Simulation summary

compound; space group; system; method; remark; E_surf [J/m²]
Ta16S33; R3m; (0001) surface; r2SCAN+rVV10; -; 0.14
CaAl₂Ge₂O₈(0001) surface; P3̄, no. 147; -; r2SCAN; may be polar; 2.39
MgFeIr₄Ga₂(001) surface; P4/mmm, no. 123; top layer half a plane of MgGa, then 2 Ir; r2SCAN; -; 2.30
V₆NiGa(210) surface; Pm3̄, no. 200; -; r2SCAN; -; 2.48
ScZrSb(112) surface; I4/mmm, no. 139; -; r2SCAN; -; 1.22
Mg2TaN3; C2/c; (110) surface, 9.9 Å film; BLYP; doubtful: it includes the strain energy of another functional's geometry; 1.27
GaGeSiP(112̄6) surface; R3m, no. 160; -; r2SCAN; -; 1.10
ordered AlAs₀.₅P₀.₅(102) surface; I4̄2d, no. 122; top layer Al₂AsP, then Al₂AsP; r2SCAN; -; 0.94
W3Co3N; Fd-3m; (110) surface; r2SCAN; -; 2.95
iridium(VI) oxide(101̄4) surface; R3̄c, no. 167; -; r2SCAN; -; 1.04
TaRh(001) surface; P2/m, no. 10; film 18.1 angstroms in thickness; r2SCAN; -; 2.37
Sr₂Cu(110) surface; I4/mmm, no. 139; film 8.0 angstroms in thickness; PET-OMAD-S (machine-learned potential); -; 0.41
CaRhNiSi2; I-4m2; (100) surface, 5.9 Å film; LDA; doubtful: it includes the strain energy of another functional's geometry; 1.72
V₃Mn₅Si₁₆(102) surface; P2₁/m, no. 11; -; r2SCAN; -; 1.66
bismuth sulphate(101̄) surface; C2/c, no. 15; -; r2SCAN; -; 0.31
Dy₂Al₃Si₂(001) surface; C2/m, no. 12; top layer Si, then Dy; r2SCAN; -; 1.29